formula & symmetry & case & functional & remark & highest optical phonon frequency at Γ [cm-1] \\
\hline
BaPb₂F₆ & Immm, orthorhombic & - & HSE06 & without LO-TO splitting & 311 \\
CdCl₂ & R3̄m, rhombohedral & (0001)-plane biaxial strain: +1.5% & rev-vdW-DF2 & without LO-TO splitting & 220 \\
Bi₂O₃ & P4̄2₁c, tetragonal & - & r²SCAN+rVV10 & without LO-TO splitting & 638 \\
Li₂HfF₆ & P3̄1m, trigonal & - & r²SCAN & without LO-TO splitting & 590 \\